Calculated properties

Within rev-vdW-DF2, Mo2GaC MAX phase is found to have an atomic volume of 13.2 Å^3/atom.